Calculations on K2UNp2Te6 (C2/m) with r2SCAN+rVV10 yield a unit cell volume (22 atoms) of 857.8 Å³. Calculations on Hg2PdCu3 (P-3m1) with HSE06 hybrid DFT yield a unit cell volume (6 atoms) of 92.03 Å³ and a volume per atom of 15.34 Å³. Calculations on Cd2Al3GaS8 (C2, #5) with r2SCAN meta-GGA yield a cell volume V of 635.8 Å³ and a number of formula units Z of 2. Calculations on RbAl3GeSb2 (C2/c, #15) with HSE06 hybrid DFT yield a cell volume V of 3208 Å³ and a number of atoms in the cell of 112. Calculations on ordered Al0.5In0.5O (I4mm, #107) with DFT-LDA yield a unit-cell volume of 117.3 Å³ and a number of atoms in the cell of 8. Calculations on MnFeCu2Te4 (P-42m, #111) with r2SCAN meta-GGA yield a volume of the unit cell (Z = 1) of 205.7 Å³ and a volume per atom of 25.72 Å³. Calculations on K2MnTe2 (Ibam) with r2SCAN meta-GGA yield a cell volume (Z = 4) of 728.8 Å³. With N12, we obtain for Au2CuAgIn4Te8 (Amm2, #38) a volume of the unit cell of 1035 Å³ and a number of atoms in the cell of 32. Calculations on ZrPtSe4 (C2/m, #12) with PBE+D3(BJ) yield a volume of the conventional unit cell (12 atoms) of 271.3 Å³. Calculations on PdTa2Te5Se (Cm, #8) with r2SCAN+rVV10 yield a unit cell volume (Z = 2) of 483.3 Å³. Calculations on Y4RuNi (I422, #97) with DFT-LDA yield a unit-cell volume (Z = 2) of 267.7 Å³ and a volume per atom of 22.31 Å³. With SevenNet-0 (machine-learned potential), we obtain for In3PAs2 (Imm2, #44) a conventional cell volume of 340.1 Å³, a number of formula units Z of 2 and a volume per atom of 28.34 Å³. Calculations on NaP (P212121, #19) with HSE06 hybrid DFT yield a volume of the unit cell of 341.6 Å³ and a number of atoms in the cell of 16. With r2SCAN meta-GGA, we obtain for Na2AsH (I4mm, #107) a unit cell volume (Z = 2) of 173.0 Å³ and a volume per atom of 21.62 Å³. With MACE-MPA-0 (machine-learned potential), we obtain for HfTaMoC3 (P3m1) a unit cell volume (Z = 1) of 67.88 Å³. Calculations on CuAuSn (R-3m, #166) with HSE06 hybrid DFT yield a volume of the unit cell (hexagonal axes) of 347.6 Å³ and a number of atoms in the cell of 18. With SevenNet-l3i5 (machine-learned potential), we obtain for Hf3TiO8 (P-4m2, #115) a unit cell volume of 131.7 Å³, a number of formula units Z of 1 and a volume per atom of 10.97 Å³. With DFT-LDA, we obtain for TiCl4 (P2/c) a unit cell volume of 221.2 Å³ and a number of atoms in the cell of 10. With r2SCAN+rVV10, we obtain for Sr2TeF2 (I4/mmm) a conventional cell volume (Z = 2) of 224.4 Å³. With r2SCAN meta-GGA, we obtain for Mg4Ni3Cu (P4/mmm, #123) a unit cell volume of 112.8 Å³ and a number of atoms in the cell of 8. With PET-OMAD-S (machine-learned potential), we obtain for AlSb (F-43m, #216) a conventional cell volume of 233.2 Å³ and a number of formula units Z of 4. Calculations on NbMnSi (P-62m, #189) with DFT (PBEsol) yield a unit cell volume (Z = 3) of 121.0 Å³. With r2SCAN+U, we obtain for Fe9O10 (P-1, #2) a cell volume (Z = 1) of 197.4 Å³. Calculations on Zn2Ga (Pnma, #62) with r2SCAN meta-GGA yield a unit-cell volume of 191.4 Å³, a number of formula units Z of 4 and a volume per atom of 15.95 Å³. Calculations on Li2Be2Se3 (R-3m, #166) with HSE06+D3 yield a cell volume V (hexagonal axes, Z = 3) of 351.8 Å³ and a volume per atom of 16.75 Å³. With r2SCAN meta-GGA, we obtain for Sr4BiAs (Cmcm, #63) a unit cell volume of 873.4 Å³, a number of atoms in the cell of 24 and a volume per atom of 36.39 Å³. With TPSS, we obtain for 1T-PtTe2 a unit cell volume of 76.37 Å³ and a number of formula units Z of 1. With DFT (PBEsol), we obtain for RuAl7 (P-1) a unit cell volume (8 atoms) of 120.7 Å³. Calculations on Sr2SiPtO6 (I4/m, #87) with DFT (PBEsol) yield a unit-cell volume of 220.6 Å³ and a number of atoms in the cell of 20. With MACE-MPA-0 (machine-learned potential), we obtain for Mg3ZnCd2O6 (Pm) a volume of the conventional unit cell of 164.7 Å³, a number of formula units Z of 1 and a volume per atom of 13.73 Å³. With MACE-MPA-0 (machine-learned potential), we obtain for GeTiCSn (Pmm2) (remark: doubtful: it relaxed to a cell whose proportions differ from the given one's by over 8%) a conventional cell volume (Z = 1) of 78.29 Å³. With PET-OMat (a learned potential that was trained on PBE), at its own relaxed structure and not DFT's, we obtain for TaFe2 (P63/mmc, #194) a conventional cell volume (12 atoms) of 155.0 Å³.